At the PET-OMat-S (machine-learned potential) level, Ti4Zr4BiSb3 in Amm2 shows a cell volume V of 519.4 Å³ and a number of formula units Z of 2.

According to r2SCAN, Hf2Au2Al3Ga in Fmmm has a unit cell volume of 544.1 Å³ and a number of formula units Z of 4.